Simulation summary

Q: What does r2SCAN give for BaPd2S4 [P2_1/m, no. 11]?
A: The formation energy is -1.01 eV/atom.

Task: estimate the WC result for Ti2TaMn3 [P4/mmm].
Answer: density of states within about 0.2 eV of the Fermi level 0.862 states/eV per atom